DFT results

1. Ga₂S₂Te [I4₁md, tetragonal], uniaxial [100] strain of -1.5%: DFT (r2SCAN) c-axis length 10.26 Å, density 4.261 g/cm^3, mean nearest-neighbor separation 2.348 Å, smallest first-neighbour distance of tellurium 2.551 Å, d_max from Te to its first coordination shell 2.562 Å, average transverse strain 0.277 %
2. BaCaPBr [R-3m]: DFT (r2SCAN) (remark: doubtful: two programs disagree under PBEsol) c-axis length 39.78 Å
3. CaPS3 [R-3], +4.5% uniaxial strain along [1-100]: HSE06+D3 c-axis length 19.77 Å, density 2.230 g/cm^3, mean nearest-neighbor separation 2.186 Å, smallest first-neighbour distance of calcium 2.837 Å, d_max from Ca to its first coordination shell 2.966 Å, average transverse strain -0.952 %
4. CO2 [P42/mnm]: r2SCAN+rVV10 c-axis length 4.602 Å, density 1.806 g/cm^3, mean nearest-neighbor separation 1.161 Å, shortest C nearest-neighbor distance 1.161 Å; vs measured: CO2 (dry ice, Pa-3): density 1560 kg/m³
5. SnGeBi₂S₅ [R3m, rhombohedral]: rVV10 (remark: doubtful) c-axis length 50.07 Å
6. molybdenum aluminum ruthenium nitride Mo₄AlRuN₂ [P-6m2, hexagonal], uniaxial [11-20] strain of -1%: DFT (r2SCAN) c-axis length 14.63 Å, density 8.911 g/cm^3, mean nearest-neighbor separation 2.302 Å, smallest first-neighbour distance of nitrogen 2.136 Å, d_max from N to its first coordination shell 2.192 Å, average transverse strain 0.367 %
7. C₂H₄S₂ [Pna2₁, orthorhombic]: HSE06+D3 c-axis length 8.858 Å, density 1.315 g/cm^3, mean nearest-neighbor separation 1.274 Å, smallest first-neighbour distance of sulfur 1.351 Å, d_max from S to its first coordination shell 1.629 Å
8. rubidium silver rhodium fluoride RbAg₂RhF₆ [R-3, rhombohedral], +1.6% biaxial strain parallel to (11-20): DFT (r2SCAN) c-axis length 14.75 Å, density 5.142 g/cm^3, mean nearest-neighbor separation 2.133 Å, smallest first-neighbour distance of silver 2.329 Å, d_max from Ag to its first coordination shell 2.353 Å, εzz (z normal to the (11-20) plane) -1.788 %
9. intermetallic Ti₅Ru₃ [P4/mmm, tetragonal], +0.8% biaxial strain parallel to (100): DFT (r2SCAN) c-axis length 12.77 Å, density 7.447 g/cm^3, mean nearest-neighbor separation 2.652 Å, smallest first-neighbour distance of ruthenium 2.647 Å, d_max from Ru to its first coordination shell 2.670 Å, εzz (z normal to the (100) plane) -0.401 %
10. scandium indium sulfide ScInS₂ [P6₃/mmc, hexagonal], +1% biaxial strain parallel to (10-10): hybrid DFT (HSE06) c-axis length 15.09 Å, density 4.055 g/cm^3, mean nearest-neighbor separation 2.731 Å, smallest first-neighbour distance of indium 3.166 Å, d_max from In to its first coordination shell 3.193 Å, εzz (z normal to the (10-10) plane) -0.568 %